{"formula": "Ga3 Nb1 O14 Si2 Sr3", "sg": "P321", "xc": "DFT-r2SCAN", "field gradient Vzz (Sr) [×10²¹ V/m²]": 2.65, "field gradient's asymmetry (Sr)": 0.59, "quadrupole coupling size (Sr) [MHz]": 19.6, "highest NQR line (Sr) [MHz]": 3.17, "field gradient Vzz (Ga) [×10²¹ V/m²]": -6.05, "field gradient's asymmetry (Ga)": 0.02}
{"formula": "Ba1 O8 Sr1 W2", "sg": "I-4", "xc": "DFT-r2SCAN", "net moment [μB/atom]": 0.0}
{"formula": "As2 S1 Te2", "sg": "P-1", "case": "electrons in the conduction band", "xc": "r2SCAN+SOC", "remark": "The undoped crystal's own electrons and holes change the coefficient by 10 μV/K or more up to 10¹⁸ per cm³ at 600 K and up to 10¹⁹ at 900 K, and the second set's often at heavier doping and lower temperature too. Those values hang on the gap, and on giving electrons and holes the same relaxation time. r2SCAN usually makes a gap too narrow. HSE06 gives these bands a gap of 0.74 eV", "Seebeck coefficient at 600 K (doping 1e+18 per cm³) [μV/K]": -366, "Seebeck coefficient at 600 K (doping 1e+19 per cm³) [μV/K]": -376, "Seebeck coefficient at 600 K (doping 1e+20 per cm³) [μV/K]": -202, "Seebeck coefficient at 600 K (doping 1e+21 per cm³) [μV/K]": -47}
{"formula": "stannite Cu2CdSiTe4", "case": "temperature: 300, grain: 50", "xc": "DFT-r2SCAN", "lattice thermal conductivity in its best direction at 300 K by the Boltzmann equation in r2SCAN [W/(m K)]": 5.25, "mean lattice thermal conductivity with one isotope of each element at 300 K by the Boltzmann equation in r2SCAN [W/(m K)]": 4.95, "share of the heat-carrying phonons' scattering that is by four-phonon collisions at 300 K by the Boltzmann equation in r2SCAN [%]": 17.3, "free path beyond which half of the heat is carried at 300 K by the Boltzmann equation in r2SCAN [nm]": 104.8, "lattice thermal conductivity along a at 300 K by the Boltzmann equation in r2SCAN [W/(m K)]": 5.25, "lattice thermal conductivity along b at 300 K by the Boltzmann equation in r2SCAN [W/(m K)]": 5.25}
{"formula": "ZrZn2Al5", "sg": "I4/mmm", "xc": "DFT-r2SCAN", "interband ε2 (0.5 eV)": 76, "interband ε2 (0.75 eV)": 70, "interband ε2 (1 eV)": 63, "interband ε2 (1.25 eV)": 57, "interband ε2 (1.5 eV)": 42, "interband ε2 (2 eV)": 27}
{"formula": "Cd2 Hg1 Mg1 S4", "sg": "I-42m", "case": "hole transport", "xc": "r2SCAN+SOC", "Seebeck coefficient at 900 K (doping 1e+18 per cm³) [μV/K]": 764, "Seebeck coefficient at 900 K (doping 1e+19 per cm³) [μV/K]": 566, "Seebeck coefficient at 900 K (doping 1e+20 per cm³) [μV/K]": 368, "Seebeck coefficient at 900 K (doping 1e+21 per cm³) [μV/K]": 180}
{"formula": "Mn2 V3", "sg": "P4/mmm", "xc": "DFT-r2SCAN", "resistivity times mean free path along worst axis [×10⁻¹⁶ Ω m²]": 26.1, "spin polarisation of current [%]": -15}
{"formula": "La3Cu3P4", "sg": "I-43d", "xc": "DFT-PBEsol", "shear modulus [GPa]": 50, "Young's modulus [GPa]": 128}
{"formula": "Cl8 Co2 K1 Sc1", "sg": "C2/m", "xc": "r2SCAN+U+rVV10", "field gradient Vzz (K) [×10²¹ V/m²]": -1.64, "field gradient's asymmetry (K)": 0.10, "quadrupole coupling size (K) [MHz]": 2.39, "highest NQR line (K) [MHz]": 1.20, "field gradient Vzz (Co) [×10²¹ V/m²]": 1.67, "field gradient's asymmetry (Co)": 0.18}
{"formula": "Ag8 Se1 Te3", "sg": "P1", "xc": "HSE06+SOC", "undoped Seebeck coefficient (third, 300 K) [μV/K]": -153, "undoped Seebeck coefficient (third, 600 K) [μV/K]": -98, "undoped Seebeck coefficient (third, 900 K) [μV/K]": -80}
{"formula": "Nb2VIr9", "sg": "P4/mmm", "xc": "DFT-r2SCAN", "plasma frequency [eV]": 5.09, "rms Fermi velocity [×10⁵ m/s]": 6.63, "resistivity times mean free path [×10⁻¹⁶ Ω m²]": 13.3, "lowest plasma frequency [eV]": 4.53, "highest plasma frequency [eV]": 5.36, "resistivity times mean free path along best axis [×10⁻¹⁶ Ω m²]": 12.2}
{"formula": "Al2 Pd3 Pt3", "sg": "Pmmm", "xc": "DFT-r2SCAN", "resistivity times mean free path along worst axis [×10⁻¹⁶ Ω m²]": 10.2}